According to DFT (r2SCAN), orthorhombic Ca<sub>4</sub>PtCu<sub>3</sub> [Pmm2] has a total magnetic moment of 0.00 μB per formula unit.
At the hybrid DFT (HSE06) level, InSe3 [P2/c] shows a total magnetic moment of 0.00 μB per formula unit.
At the DFT (r2SCAN) level, tetragonal Na<sub>3</sub>Sn<sub>5</sub> [I4/mmm] shows a total magnetic moment of 0.00 μB per formula unit.
At the DFT (r2SCAN) level, AuIr7N16 [P1] shows a total magnetic moment of 0.00 μB per formula unit.
At the PW91 level, tetragonal Mn<sub>2</sub>CoPd [P4/mmm] (remark: doubtful) shows a total magnetic moment of 9.11 μB per formula unit.
At the r2SCAN+rVV10 level, triclinic Ca<sub>4</sub>Ti<sub>4</sub>O<sub>11</sub> [P1] (remark: the magnetic order is undecided) shows a total magnetic moment of 1.95 μB per formula unit.
According to r2SCAN+U, tetragonal MgMnHfO<sub>4</sub> [P4<sub>1</sub>22] has a total magnetic moment of 0.00 μB per formula unit.
According to DFT (PBEsol), orthorhombic Rb<sub>7</sub>Al<sub>6</sub>Si<sub>6</sub> [Fmmm] has a total magnetic moment of 0.00 μB per formula unit.